DFT results

hybrid DFT (HSE06) predicts that a random solid solution of MgSiAs₁.₇₆₇P₀.₂₃₃ (I-42d) has a computed band gap including spin-orbit coupling of 1.77 eV and a computed E_g bowing factor of 0.20 eV.